DFT results

1. kiddcreekite (Cu$_{6}$SnWS$_{8}$), samarium replacing copper, at the defect's most favorable μ limit: r2SCAN with HSE06 band edges (remark: further charges may be stable) defect formation energy at mid-gap 2.42 eV
2. La₂WO₆ [Pmn2₁], oxygen self-interstitial (Oᵢ), Δμ at the growth limit of lowest defect ΔHf: r2SCAN with HSE06 band edges (remark: further charges may be stable) defect formation energy at mid-gap 1.43 eV
3. In₁₂Ga₄Ir₂O₁₅ [Pnn2], oxygen vacancy (VO), 4c site (0.2, 0.56, 0.23), most favorable growth conditions for this defect: r2SCAN with HSE06 band edges (remark: By its imaginary polar vibration the perfect crystal would distort at 0 K, and these numbers are for the undistorted form) defect formation energy at mid-gap 0.42 eV
4. KDyS₂ [R-3m], praseodymium atom occupying a dysprosium lattice site (PrDy), Δμ at the growth limit of lowest defect ΔHf: r2SCAN+rVV10 with HSE06 band edges defect formation energy at mid-gap 0.10 eV
5. Zn₂Ge₂AsP₃ [C2], germanium vacancy (VGe), Δμ at the growth limit of lowest defect ΔHf: r2SCAN with HSE06 band edges defect formation energy at mid-gap 1.64 eV
6. β-WO₃ [Pbcn], fluorine atom occupying an oxygen lattice site (FO), defect on 8d at 0.22, 0.49, 0.01, under the growth conditions where it forms most easily: r2SCAN with HSE06 band edges (remark: further charges may be stable; Its formation energy is below zero at every Fermi level, so either the crystal takes up this defect in bulk, or a competing phase that would limit it isn't listed) defect formation energy at mid-gap -1.43 eV
7. Ca₃Ge₄ [P6₃/m], phosphorus atom occupying a germanium lattice site (PGe), 2d (2/3, 1/3, z) with z = 0.25, growth limit where the defect's ΔHf is lowest: r2SCAN with HSE06 band edges defect formation energy at mid-gap 0.67 eV
8. Sc₄SeS₅ [C2/m], fluorine atom occupying a selenium lattice site (FSe), Δμ at the growth limit of lowest defect ΔHf: r2SCAN with HSE06 band edges defect formation energy at mid-gap 0.62 eV
9. Bi₇Ta₃O₁₈ [P1], tantalum vacancy (VTa), 1a (0.83, 0.65, 0.79), allowed μi giving the lowest defect ΔHf: r2SCAN with HSE06 band edges (remark: further charges may be stable) defect formation energy at mid-gap 1.88 eV
10. Ga₄AsP₃ [P-43m], magnesium atom occupying a gallium lattice site (MgGa), Δμ at the growth limit of lowest defect ΔHf: r2SCAN with HSE06 band edges defect formation energy at mid-gap 0.46 eV
11. Zn₃TeSe₂ [Cc], antisite selenium on the zinc sublattice (SeZn), 4a (0.03, 0.41, 0.02), allowed μi giving the lowest defect ΔHf: r2SCAN+rVV10 with HSE06 band edges defect formation energy at mid-gap 2.72 eV
12. RhSnS [P2₁/c], selenium atom occupying a sulfur lattice site (SeS), Δμ at the growth limit of lowest defect ΔHf: r2SCAN with HSE06 band edges defect formation energy at mid-gap 0.18 eV
13. Tm2Ti2O7 [Fd-3m], Zr on Tm's site, in the growth that favours it most: r2SCAN with HSE06 band edges defect formation energy at mid-gap -0.49 eV
14. MgB₉N [R-3m], nitrogen vacancy (VN), Δμ at the growth limit of lowest defect ΔHf: r2SCAN with HSE06 band edges (remark: further charges may be stable) defect formation energy at mid-gap 1.72 eV
15. BaZn(BO₃)F [P-6], zinc vacancy (VZn), Δμ at the growth limit of lowest defect ΔHf: r2SCAN with HSE06 band edges defect formation energy at mid-gap 1.77 eV
16. K₄GeSe₄ [P-43n], nitrogen atom occupying a selenium lattice site (NSe), site 8e, (x, y, z) = (0.4, 0.4, 0.4), μ limit with the lowest defect E_form: r2SCAN+rVV10 with HSE06 band edges defect formation energy at mid-gap 3.27 eV
17. gamma-MnP₄, sulfur atom occupying a phosphorus lattice site (SP), 4a (0.2, 0.25, 0.44), allowed μi giving the lowest defect ΔHf: r2SCAN with HSE06 band edges (remark: further charges may be stable) defect formation energy at mid-gap 1.09 eV
18. AgCd₂AlO₄ [I-42m], silver vacancy (VAg), at the chemical potentials of the host's decomposition phases: r2SCAN with HSE06 band edges (remark: further charges may be stable) defect formation energy at mid-gap 1.01 eV
19. LaSb₃O₉ [Cmcm], antisite antimony on the lanthanum sublattice (SbLa), Δμ at the growth limit of lowest defect ΔHf: r2SCAN with HSE06 band edges (remark: further charges may be stable) defect formation energy at mid-gap 0.81 eV
20. RbZn₄(BO₃)₃ [P2/c], interstitial hydrogen atom (Hᵢ), Δμ at the growth limit of lowest defect ΔHf: r2SCAN with HSE06 band edges defect formation energy at mid-gap 0.61 eV
21. Cd4TeSeS2 [I-42m], N on Te's site, in the growth that favours it most: r2SCAN+rVV10 with HSE06 band edges defect formation energy at mid-gap 2.90 eV
22. BaAg₂SnSe₄ [I222], antisite barium on the tin sublattice (BaSn), Δμ at the growth limit of lowest defect ΔHf: r2SCAN+rVV10 with HSE06 band edges (remark: further charges may be stable) defect formation energy at mid-gap 1.68 eV
23. Ge₃F₈ [P2₁/c], fluorine vacancy (VF), site 4e, (x, y, z) = (0.33, 0.19, 0.04), μ limit with the lowest defect E_form: r2SCAN+rVV10 with HSE06 band edges defect formation energy at mid-gap 0.85 eV
24. ScInS₃ [Cmc2₁], fluorine atom occupying a sulfur lattice site (FS), 4a (0, 0.06, 0.75), allowed μi giving the lowest defect ΔHf: r2SCAN+rVV10 with HSE06 band edges defect formation energy at mid-gap 1.20 eV